Computed values

Fm-3m NaI(100) on Pm-3m KHgF3(100), fit 4 / r2SCAN+rVV10 / work of separation 0.859 J/m2 / shortest nearest-neighbor distance across the interface 2.11 Å / interface dipole potential step ΔV -0.202 eV
W-terminated CuAl2-structured W2B(001)/Rh(111) interface / r2SCAN+rVV10 (remark: this method failed its lab check) / work of separation 6.26 J/m2 / work of adhesion (lesser of the work of separation and twice the metal surface energy) 5.34 J/m2 / Young–Dupré contact angle 0 degrees
Fm-3m Co(110) on R-3m SrZrN2(10-14), fit 2 / r2SCAN+rVV10 (remark: this method failed a lab check: work of separation) / work of separation 2.73 J/m2
Pnma PrScO3(100) on R-3m SrCN2(01-12) / r2SCAN+rVV10 / work of separation 1.21 J/m2 / shortest nearest-neighbor distance across the interface 2.42 Å / interface dipole potential step ΔV 0.600 eV
fluorite-structured SrF2(111)/K(110) interface / r2SCAN+rVV10 (remark: this method failed a lab check: a work of adhesion's change between two substrates) / work of separation 0.20 J/m2 / work of adhesion (lesser of the work of separation and twice the metal surface energy) 0.20 J/m2 / Young–Dupré contact angle 59 degrees
Fm-3m Co2FeAl(110) on Im-3m W(110) / r2SCAN+rVV10 / work of separation 5.36 J/m2 / shortest nearest-neighbor distance across the interface 2.51 Å / Φ(Co2FeAl) − Φ(W) -0.120 eV
C2/m CuAl(10-1) on R-3m MgCN2(01-12) / r2SCAN+rVV10 (remark: this method failed a lab check: work of separation) / work of separation 0.70 J/m2
I-42d CuInSe2(110) on I-42d CuGaTe2(110) / r2SCAN+rVV10 / work of separation 1.02 J/m2 / distance between the closest film and substrate atoms 2.40 Å / interfacial dipole shift 0.16 eV
P-3m1 ZrS2(0001) on I-42d CuGaS2(101) / r2SCAN+rVV10 / work of separation 0.308 J/m2 / shortest nearest-neighbor distance across the interface 2.26 Å / interface dipole potential step ΔV 0.191 eV
P4/mbm Hf3Si2(100) on P4_2/mnm SnO2(100) / r2SCAN+rVV10 (remark: this method failed a lab check: work of separation) / work of separation 3.74 J/m2
P6_3/mmc Cr2AlC(0001) on Pmc2_1 ScAlN2(100) [wurtzite (11-20)] / r2SCAN+rVV10 (remark: this method failed a lab check: work of separation) / work of separation 3.11 J/m2
Pm-3m VIr3(110) on P-3m1 Ni2In3(01-11) / r2SCAN+rVV10 / work of separation 3.59 J/m2 / shortest nearest-neighbor distance across the interface 2.44 Å / Φ(VIr3) − Φ(Ni2In3) 0.43 eV
Fm-3m Pd(110) on R-3c NdAlO3(10-14) / r2SCAN+rVV10 (remark: this method failed a lab check: work of separation) / work of separation 1.51 J/m2
Fm-3m Li2Te(111) on P6_3/mmc MoSe2(0001) / r2SCAN+rVV10 / work of separation 0.312 J/m2 / shortest nearest-neighbor distance across the interface 2.80 Å / interface dipole potential step ΔV -0.331 eV
rhombohedral perovskite-structured LaAlO3(10−14)/Ag(001) interface / r2SCAN+rVV10 (remark: this method failed a lab check: a work of adhesion's change between two substrates) / work of separation 0.830 J/m2 / work of adhesion (lesser of the work of separation and twice the metal surface energy) 0.827 J/m2 / Young–Dupré contact angle 111 degrees
Fm-3m Ar(110) on F-43m BN(110) / r2SCAN+rVV10 / work of separation 0.131 J/m2 / shortest nearest-neighbor distance across the interface 3.12 Å / interface dipole potential step ΔV -0.285 eV
Fm-3m LaP(100) on P3_121 Te(10-10) / r2SCAN+rVV10 / work of separation 0.56 J/m2 / shortest nearest-neighbor distance across the interface 2.44 Å / interface dipole potential step ΔV -0.88 eV
ThH2-structured Pt2Si(112)/Cr(110) interface / r2SCAN+rVV10 / work of separation 4.25 J/m2 / work of adhesion (lesser of the work of separation and twice the metal surface energy) 4.25 J/m2 / Young–Dupré contact angle 69 degrees / separation between the metal and substrate slabs 2.11 Å
P6/mmm ThNi2(0001) on P4_2/nmc ZrO2(101) / r2SCAN+rVV10 (remark: this method failed a lab check: work of separation) / work of separation 1.47 J/m2
HfO2(−111) (baddeleyite type)/Os(0001) interface / r2SCAN+rVV10 (remark: this method failed a lab check: a work of adhesion's change between two substrates) / work of separation 1.70 J/m2 / work of adhesion (lesser of the work of separation and twice the metal surface energy) 1.70 J/m2 / Young–Dupré contact angle 122 degrees
P2_1/m MoTe2(001) on Fm-3m HfN(100), fit 2 / r2SCAN+rVV10 / work of separation 1.24 J/m2 / shortest nearest-neighbor distance across the interface 2.91 Å / Φ(MoTe2) − Φ(HfN) 2.42 eV
Fm-3m PbS(100) on Pm-3m Ca3PN(100) / r2SCAN+rVV10 / work of separation 0.99 J/m2 / shortest nearest-neighbor distance across the interface 2.16 Å
Im-3m Fe(110) on Fm-3m CoSi2(111) / r2SCAN+rVV10 / work of separation 3.91 J/m2 / shortest nearest-neighbor distance across the interface 2.22 Å / Φ(Fe) − Φ(CoSi2) -0.46 eV
Pnnm FeP2(010) on Cmce BaSiN2(010) / r2SCAN+rVV10 / work of separation 0.725 J/m2 / shortest nearest-neighbor distance across the interface 3.33 Å / interface dipole potential step ΔV 3.46 eV